Computed values

| Crystal | Symmetry | Functional | Result |
|---|---|---|---|
| Cu3Sn | P63/mmc | r²SCAN | C11 161 GPa; C12 94.5 GPa; C13 100 GPa; C33 211 GPa; C44 57.2 GPa |
| HoAu2Si2 | I4/mmm | r²SCAN | C11 187 GPa; C12 76.9 GPa; C13 112 GPa; C33 205 GPa; C44 64.0 GPa; C66 28.4 GPa |
| C4H4CdN6S4 | C2/c | r2SCAN+rVV10 | C46 2.2 GPa |
| LaWBO6 | P2_1 | r²SCAN | C11 179 GPa; C12 87.4 GPa; C13 87.9 GPa; C22 163 GPa; C23 78.9 GPa; C33 173 GPa |